DFT results

DFT-r2SCAN run on Os2LaSi2B (No. 123) finished: ρ = 10.31 g/cm³, signed distance to the hull of all other phases (positive above) = 131 meV per atom, atomisation energy per atom = 6.51 eV atom⁻¹, total DOS at the Fermi energy = 0.38 per eV per atom
optB86b-vdW run on NbI2Br3 (No. 194) finished: ρ = 3.99 g/cm³, signed distance to the hull of all other phases (positive above) = 86 meV per atom
DFT-r2SCAN run on V2(BO3)(CO3) (P2/c) finished: ρ = 3.95 g/cm³, signed distance to the hull of all other phases (positive above) = 67 meV per atom, atomisation energy per atom = 6.26 eV atom⁻¹, total DOS at the Fermi energy = 0.12 per eV per atom
HSEsol run on KNaSnSb2 (I-4m2) finished: ρ = 4.42 g/cm³, signed distance to the hull of all other phases (positive above) = 64 meV per atom